crystal; symmetry; system; theory; remark; result
Mg2ZnTe3; Cc, #9; Al_Zn, Δμ at the growth limit of lowest defect ΔH_f; r2SCAN+rVV10 with HSE06 band edges; -; "formation energy with Fermi level at valence band top (charge +1) -1.33 eV; formation energy with Fermi level at valence band top (charge -1) 3.74 eV"
Cs2BeO2; P2_1/c, #14; -; DFT (r2SCAN); -; "hole mass (along b) 3.2 m_e; hole mass (at 14° from the normal to the bc plane) 17 m_e; hole mass (at 14° from c) 26 m_e"
Ca2BeO3; Cmcm, #63; -; DFT (r2SCAN); -; "density 3.18 g/cm³; energy above competing phases 139 meV/atom; cohesive energy 5.75 eV/atom"
Co3Al9Si; P63/mmc; -; DFT (r2SCAN); -; "plasma frequency 3.54 eV; rms Fermi velocity 5.27 ×10⁵ m/s; resistivity times mean free path 22.0 ×10⁻¹⁶ Ω m²; lowest plasma frequency 3.19 eV; highest plasma frequency 3.70 eV; resistivity times mean free path along best axis 20.1 ×10⁻¹⁶ Ω m²"
SrMn3(AsO4)3; Imma, #74; -; r2SCAN+U; -; "field gradient Vzz (Sr) -4.15 ×10²¹ V/m²; field gradient's asymmetry (Sr) 0.38; quadrupole coupling size (Sr) 30.6 MHz; highest NQR line (Sr) 5.05 MHz"
FrNp3O9; P-1; -; r2SCAN+U; -; "energy above hull 0.0 meV/atom; density 7.71 g/cm³"
HfZr2NiPd3As4; Pm, #6; -; DFT (r2SCAN); -; "nearest neighbours (Ni–As) 2.42 Å; nearest neighbours (Pd–As) 2.49 Å; nearest neighbours (Zr–As) 2.61 Å; nearest neighbours (Hf–As) 2.72 Å"
Sr2PdSi2; C2/m, #12; -; DFT (r2SCAN); -; "elastic constant (C44) 34.3 GPa; elastic constant (C55) 27.7 GPa; elastic constant (C66) 26.0 GPa; elastic constant (C15) 4.9 GPa; elastic constant (C25) 7.9 GPa; elastic constant (C35) 9.7 GPa"
beta-calcium orthosilicate; P2_1/c, #14; V_Si (q = 0), silicon-rich environment; DFT (r2SCAN); -; change of net moment 0.0 μB
C4H7Cl3O; P2_1/c, #14; -; r2SCAN+rVV10; -; "electrons per atom (filled shells, Cl 3p) 5.1; band centre from the valence band top (filled shells, Cl 3p) -3.12 eV"
K3Au3Sb2; R-3m, #166; Sr_Au, Δμ at the growth limit of lowest defect ΔH_f; r2SCAN+rVV10 with HSE06 band edges; further charges may be stable; formation energy with Fermi level in mid gap 1.92 eV
Pd2AgAu; R3m, #160; -; DFT (r2SCAN); -; mean interband ε2 from 800 to 2500 nm 47
TiCoRuAl; F-43m, #216; -; DFT (r2SCAN); -; "energy above hull 0.0 meV/atom; cohesive energy 5.57 eV/atom; density 7.53 g/cm³"
Ba2VO(PO4)2; C2/c, #15; -; r2SCAN+U; -; "vibrational free energy (50 K) 82 meV/atom; vibrational free energy (100 K) 80 meV/atom; vibrational free energy (200 K) 69 meV/atom; vibrational free energy (298 K) 51 meV/atom; vibrational free energy (600 K) -37 meV/atom; vibrational free energy (1000 K) -205 meV/atom"
BeIn2SnAs2P2; C2, #5; P = 1 GPa; PET-OMat-S (machine-learned potential); -; lowest optical phonon at the zone centre (negative if imaginary) 67.47 cm⁻¹
HfPdAu6; C2/m, #12; -; DFT (r2SCAN); -; "interband ε2 (3 eV) 16; interband ε2 (5 eV) 7.4"